Within DFT-HSE06, rhombohedral Cd3Be2SSe4 (No. 160) is found to have a unit cell volume (hexagonal axes) of 699.3 Å³ and a number of formula units Z of 3. orthorhombic HfTi3S8 (No. 65) was studied in WC, where its unit cell volume equals 474.8 Å³, its number of formula units Z equals 2 and its volume per atom equals 19.78 Å³. Within r²SCAN+rVV10, C2H8N5O3P (P21/c) is found to have a unit cell volume of 691.6 Å³ and a number of formula units Z of 4. Within r²SCAN+rVV10, orthorhombic CdIn2Br4 (No. 55) is found to have a unit cell volume (14 atoms) of 446.9 Å³ and a volume per atom of 31.92 Å³. triclinic HfZrTaNb5S12 (No. 1) was studied in DFT-r2SCAN, where its unit cell volume equals 428.7 Å³, its number of formula units Z equals 1 and its volume per atom equals 21.44 Å³. orthorhombic Cs2PdF3I (No. 38) was studied in PET-MAD-S 1.6 (machine-learned potential), where its unit cell volume equals 369.2 Å³, its number of atoms in the cell equals 14 and its volume per atom equals 26.37 Å³. hexagonal InW3Te3 (No. 176) was studied in r²SCAN+rVV10, where its unit cell volume equals 359.1 Å³ and its number of formula units Z equals 2. Within DFT (LDA), Bi4Se4IBr2Cl (Cm) is found to have a unit cell volume (24 atoms) of 734.5 Å³. Within DFT-PBEsol, trigonal BaAlO(BO3) (No. 143) is found to have a unit cell volume of 96.74 Å³ and a number of formula units Z of 1. Within PET-OMat-S (machine-learned potential), Ba3SrRhAu (Pmm2) is found to have a unit cell volume of 236.4 Å³ and a number of formula units Z of 1. Within PET-OMat-S (machine-learned potential), orthorhombic Te2MoO9 (No. 65) is found to have a unit cell volume (Z = 2) of 359.6 Å³ and a volume per atom of 14.98 Å³. Within r²SCAN+rVV10, trigonal CsY3HfZr4N9 (No. 156) is found to have a unit cell volume (18 atoms) of 248.9 Å³. tetragonal LiAgB2O4 (No. 82) was studied in DFT-PBEsol, where its unit cell volume equals 135.2 Å³, its number of formula units Z equals 2 and its volume per atom equals 8.450 Å³. Within MACE-MPA-0 (machine-learned potential), trigonal SrGaGeH (No. 156) is found to have a unit cell volume of 76.73 Å³ and a number of atoms in the cell of 4. monoclinic Nb2Mo3Se10 (No. 8) was studied in r²SCAN+D3(BJ), where its unit cell volume (30 atoms) equals 628.2 Å³. Within r²SCAN+D3(BJ)-ATM, tetragonal MgZnCuInS4 (No. 82) is found to have a unit cell volume of 334.4 Å³, a number of atoms in the cell of 16 and a volume per atom of 20.90 Å³. Within r²SCAN+U, MnCrO2(OH)2 (Pc) is found to have a unit cell volume (16 atoms) of 148.0 Å³. trigonal Li3YSb2 (No. 164) was studied in DFT-r2SCAN, where its unit cell volume equals 128.0 Å³ and its number of formula units Z equals 1. Within r²SCAN+rVV10, orthorhombic CsLiZnS2 (No. 16) is found to have a unit cell volume (Z = 4) of 457.0 Å³ and a volume per atom of 22.85 Å³. tetragonal La5Zn (No. 123) was studied in DFT-r2SCAN, where its unit cell volume equals 206.9 Å³ and its number of atoms in the cell equals 6. Within PET-MAD-S 1.6 (machine-learned potential), cubic Ta3Ag (No. 223) is found to have a unit cell volume (Z = 2) of 142.2 Å³. Within DFT-r2SCAN, tetragonal VZn3 (No. 123) is found to have a unit cell volume of 55.60 Å³ and a number of formula units Z of 1. Within SevenNet-l3i5 (machine-learned potential), B2 RuAl (Pm-3m) is found to have a unit cell volume (Z = 1) of 27.14 Å³. Within DFT-r2SCAN, Ti5Rh4Au (Pmmm) is found to have a unit cell volume (20 atoms) of 303.6 Å³. Within DFT-r2SCAN, Ba3GeO (I4/mcm) is found to have a unit cell volume of 618.3 Å³ and a number of atoms in the cell of 20. Within DFT-r2SCAN, AlSiP (R3m) is found to have a unit cell volume (hexagonal axes, 18 atoms) of 368.3 Å³ and a volume per atom of 20.46 Å³. Within DFT-PBEsol, tetragonal silver indium selenide (No. 129) is found to have a unit cell volume of 175.3 Å³ and a number of atoms in the cell of 8. monoclinic SrMn5Br12 (No. 12) was studied in r²SCAN+U+rVV10, where its unit cell volume (Z = 2) equals 1020 Å³. ZrHf5C6 (C2/m) was studied in PET-MAD-S 1.6 (machine-learned potential), where its unit cell volume (24 atoms) equals 302.6 Å³. trigonal HgGe3Si4As2 (No. 164) was studied in r²SCAN+rVV10, where its unit cell volume equals 463.4 Å³ and its number of formula units Z equals 2. tetragonal SiGe7 (No. 115) was studied in Tersoff (force field), where its unit cell volume equals 178.2 Å³ and its number of formula units Z equals 1. Within DFT-r2SCAN, monoclinic K2CdThTe4 (No. 10) is found to have a unit cell volume of 292.9 Å³ and a number of atoms in the cell of 8.